r²SCAN+rVV10 shifted to the HSE06 gap predicts that rhombohedral Sc2Te3 (space group R-3c, rhombohedral) has a real part of the refractive index at 589 nm with the electric field perpendicular to c of 4.17 and a RI at 589 nm (along c) of 3.75.
r²SCAN shifted to the HSE06 gap gives hexagonal RaLuSi4N7 (space group P63mc, hexagonal) a real part of the refractive index at 589 nm with the electric field perpendicular to c of 2.20 and a RI at 589 nm (along c) of 2.21.
r²SCAN+U shifted to the HSE06 gap gives rhombohedral Mn2Fe3Nb(PO4)6 (space group R3, rhombohedral) a real part of the refractive index at 589 nm with the electric field perpendicular to c of 1.84 and a RI at 589 nm (along c) of 1.87.
r²SCAN shifted to the HSE06 gap gives triclinic Ag2CuZnCl6 (space group P1, triclinic) a principal refractive index at 589 nm (31° from a) of 1.53, a refractive index n at 55° from [010] (λ = 589 nm) of 1.84 and a RI at 589 nm (40° from the c axis) of 2.39.
r²SCAN+U shifted to the HSE06 gap predicts that monoclinic Ni2Co3Te3O16 (space group Cm, monoclinic) has a RI at 589 nm (along c) of 2.35, a refractive index along the a axis at 589 nm of 2.81 and a n_b(589 nm) of 3.11.
r²SCAN shifted to the HSE06 gap predicts that hexagonal SrLuSi4N7 (space group P63mc, hexagonal) has a real part of the refractive index at 589 nm with the electric field perpendicular to c of 2.16 and a RI at 589 nm (along c) of 2.18.
r²SCAN+U+rVV10 shifted to the HSE06 gap predicts that KCaMoCl6 (space group P-31c) has a real part of the refractive index at 589 nm with the electric field perpendicular to c of 1.79 and a RI at 589 nm (along c) of 1.76.
r²SCAN+rVV10 shifted to the HSE06 gap gives monoclinic C12H12B2F4N4O (space group P21, monoclinic) a n_b(589 nm) of 1.71, a RI at 589 nm (35° from the c axis) of 1.79 and a principal refractive index at 589 nm (14° from a) of 2.35.
r²SCAN shifted to the HSE06 gap predicts that monoclinic Ca2Ga2GeO7 (space group P21, monoclinic) has a n_b(589 nm) of 1.75, a RI at 589 nm (along c) of 1.75 and a refractive index along the a axis at 589 nm of 1.79.
r²SCAN+rVV10 shifted to the HSE06 gap gives Rb2UTe2Se (space group C2/m) a n_b(589 nm) of 1.75, a refractive index at 589 nm normal to the ab plane of 2.27 and a refractive index along the a axis at 589 nm of 6.41.
r²SCAN+rVV10 shifted to the HSE06 gap gives monoclinic Bi(HF)(BF4)2F (space group P21/m, monoclinic) a refractive index along the a axis at 589 nm of 1.50, a n_b(589 nm) of 1.51 and a refractive index at 589 nm normal to the ab plane of 1.51.
r²SCAN shifted to the HSE06 gap gives orthorhombic AgSeO4 (space group Pnma, orthorhombic) a refractive index along the a axis at 589 nm of 3.49, a n_b(589 nm) of 3.85 and a RI at 589 nm (along c) of 2.94.
r²SCAN+U shifted to the HSE06 gap gives Mg30FeSnO32 (space group P4/mmm) a real part of the refractive index at 589 nm with the electric field perpendicular to c of 1.83 and a RI at 589 nm (along c) of 1.89.
r²SCAN shifted to the HSE06 gap gives monoclinic Sr2Ti6O11N2 (space group Cm, monoclinic) a RI at 589 nm (22° from the c axis) of 2.27, a n_b(589 nm) of 2.34 and a principal refractive index at 589 nm (30° from a) of 2.49.
r²SCAN+rVV10 shifted to the HSE06 gap predicts that monoclinic C13H17BrClNO2 (space group P21, monoclinic) has a refractive index at 589 nm nearly parallel to a* of 1.63, a n_b(589 nm) of 1.64 and a RI at 589 nm (7° from the c axis) of 1.78.
r²SCAN shifted to the HSE06 gap gives monoclinic Lu5Tc2O12 (space group C2/m, monoclinic) a n_b(589 nm) of 1.76, a RI at 589 nm (7° from the c axis) of 2.16 and a refractive index at 589 nm nearly parallel to a* of 2.43.
r²SCAN shifted to the HSE06 gap predicts that monoclinic Ag2ZrF7 (space group C2/c, monoclinic) has a principal refractive index at 589 nm (5° from a) of 0.91, a refractive index at 589 nm nearly normal to the ab plane of 1.71 and a n_b(589 nm) of 1.78.
r²SCAN+rVV10 shifted to the HSE06 gap predicts that triclinic C4H12O6P2 (space group P-1, triclinic) has a refractive index at 589 nm nearly normal to the ab plane of 1.55, a principal refractive index at 589 nm (8° from a) of 1.56 and a refractive index n at 5° from [010] (λ = 589 nm) of 1.59.
r²SCAN shifted to the HSE06 gap + spin-orbit coupling gives monoclinic PbS3 (space group P21/m, monoclinic) a n_b(589 nm) of 3.54, a RI at 589 nm (4° from the c axis) of 3.43 and a refractive index at 589 nm nearly parallel to a* of 3.65.
r²SCAN+U shifted to the HSE06 gap gives monoclinic BaV(AsO4)2 (space group C2/m, monoclinic) an index of refraction at 589 nm for light polarized almost perpendicular to the ac-plane of 1.88, a RI at 589 nm (14° from the c axis) of 1.89 and a principal refractive index at 589 nm (19° from a) of 1.96.
r²SCAN+rVV10 shifted to the HSE06 gap gives Na3Pm2HoSe6 (space group C2/m) a refractive index at 589 nm normal to the ab plane of 2.43, a n_b(589 nm) of 2.61 and a refractive index along the a axis at 589 nm of 2.61.
r²SCAN shifted to the HSE06 gap gives KCoHfSe3 (space group P21/m) a principal refractive index at 589 nm (23° from a) of 2.59, a n_b(589 nm) of 3.23 and a RI at 589 nm (45° from the c axis) of 3.14.
r²SCAN+rVV10 shifted to the HSE06 gap predicts that monoclinic CH4FMgNa3O7P2 (space group P21/m, monoclinic) has a principal refractive index at 589 nm (17° from a) of 1.55, a RI at 589 nm (11° from the c axis) of 1.56 and a n_b(589 nm) of 1.57.
r²SCAN shifted to the HSE06 gap gives orthorhombic Cu2MgO4 (space group Pbcm, orthorhombic) a refractive index along the a axis at 589 nm of 2.74, a n_b(589 nm) of 3.62 and a RI at 589 nm (along c) of 3.97.
r²SCAN+U+rVV10 shifted to the HSE06 gap gives rhombohedral ZnMn3O7 (space group R-3, rhombohedral) a real part of the refractive index at 589 nm with the electric field perpendicular to c of 2.60 and a RI at 589 nm (along c) of 2.24.
r²SCAN+rVV10 shifted to the HSE06 gap gives NpBr3Cl (space group Pmma) a refractive index along the a axis at 589 nm of 1.90, a n_b(589 nm) of 2.04 and a RI at 589 nm (along c) of 2.12.
r²SCAN+rVV10 shifted to the HSE06 gap predicts that orthorhombic Cs2CeS3 (space group Cmcm, orthorhombic) has a refractive index along the a axis at 589 nm of 2.20, a n_b(589 nm) of 2.45 and a RI at 589 nm (along c) of 2.55.
r²SCAN+rVV10 shifted to the HSE06 gap gives triclinic LiAu2Br5 (space group P1, triclinic) a refractive index n at 42° from [010] (λ = 589 nm) of 1.46, a refractive index at 589 nm nearly parallel to a* of 2.00 and a RI at 589 nm (28° from the c axis) of 2.99.
r²SCAN shifted to the HSE06 gap gives triclinic Tl2U3O8(TeO3)2 (space group P-1, triclinic) a refractive index at 589 nm nearly normal to the ab plane of 1.98, a principal refractive index at 589 nm (38° from a) of 2.04 and a refractive index n at 29° from [010] (λ = 589 nm) of 2.09.
r²SCAN+U shifted to the HSE06 gap predicts that orthorhombic Na2MnCl4 (space group Pbam, orthorhombic) has a refractive index along the a axis at 589 nm of 1.70, a n_b(589 nm) of 1.71 and a RI at 589 nm (along c) of 1.71.
r²SCAN+U+rVV10 shifted to the HSE06 gap gives monoclinic Tl3CrBr6 (space group P21/c, monoclinic) a principal refractive index at 589 nm (28° from a) of 2.39, a RI at 589 nm (58° from the c axis) of 2.44 and a n_b(589 nm) of 2.58.
r²SCAN shifted to the HSE06 gap gives trigonal Cs2NaIrH6 (space group P-3m1, trigonal) a real part of the refractive index at 589 nm with the electric field perpendicular to c of 1.79 and a RI at 589 nm (along c) of 1.77.